- triclinic Tl3Fe2I8 (#1): r2SCAN+U+rVV10 magnetic moment 0.00 μB per formula unit
- monoclinic TiNb2MoO10 (#4): rev-vdW-DF2 magnetic moment 0.00 μB/formula unit
- B19 AuCd (Pmma): r2SCAN net moment per formula unit 0.00 μB
- monoclinic Ca2PaPuN4 (#10): r2SCAN net magnetic moment 5.00 μB per formula unit
- monoclinic MoFe3B4 (#6): r2SCAN magnetic moment 7.03 μB/formula unit
- SrLaFeMoO6 (P21): r2SCAN net moment per formula unit 3.0 μB
- FeNi (P3m1): PBEsol (remark: another spin order may be lower) total spin moment 3.24 μB per formula unit
- trigonal YZr2N3 (#164): r2SCAN magnetic moment 0.00 μB/formula unit